Simulation summary

According to DFT (r2SCAN), HoTc2 (P6_3/mmc) has a cell volume of 216.6 Å³ and a number of formula units Z of 4.
At the DFT (LDA) level, CsLiCdTe2 (I-4m2) shows a unit cell volume (Z = 2) of 311.4 Å³.
At the optB88-vdW level, CaLa3Se4 (Cmmm) shows a unit cell volume (Z = 2) of 450.5 Å³.
At the DFT (LDA) level, ordered In0.75Ga0.25Bi (P-43m) shows a unit cell volume (8 atoms) of 284.3 Å³.
At the DFT (r2SCAN) level, CsLuCdTe3 (Cmcm) shows a conventional cell volume of 900.7 Å³, a number of formula units Z of 4 and a volume per atom of 37.53 Å³.
According to hybrid DFT (HSE06), PbRu2O6 (P-31m) has a volume of the conventional unit cell (9 atoms) of 122.6 Å³.
According to r2SCAN+SOC, ZrTiSn (P-62m) has a unit cell volume (Z = 3) of 187.8 Å³.
According to PET-OMAD-S (machine-learned potential), cubic perovskite magnesium metastannate has a volume of the conventional unit cell (Z = 1) of 63.28 Å³.